First-principles data

BiLuO<sub>3</sub> (R3c, No. 161), (11-20) surface plane, d<sub>slab</sub> = 5.9 Å by HISS -> surface ionization energy 6.32 eV
2H delafossite CuYO<sub>2</sub> by hybrid DFT (HSE06) -> calculated band gap 3.95 eV [lab value: CuYO2 (phase not stated): optical gap 3.5 eV]
V2IrPd5 (Amm2) by DFT (r2SCAN) -> calculated band gap with spin-orbit coupling 0.00 eV
FeNiAl2 (Fm-3m) by DFT (r2SCAN) -> permittivity at 633 nm (ε1) -7.5, permittivity at 633 nm (ε2) 18
IrYSi (Pnma, No. 62) by r²SCAN+rVV10 -> volume 17.8 Å³ per atom
NaKTe (Pnma, No. 62) by r²SCAN+rVV10 -> rms displacement along one axis at 298 K (K) 0.160 Å, rms displacement along one axis at 298 K (Na) 0.154 Å, rms displacement along one axis at 298 K (Te) 0.131 Å
Ru<sub>2</sub>SrGeP (I4mm, No. 107) by HISS+SOC -> volume 18.1 Å³ per atom
CaCuIn (P-62m), (10-10) surface, 19.1 Å film by DFT (LDA) (remark: doubtful: it includes the strain energy of another functional's geometry) -> surface energy 1.04 J/m²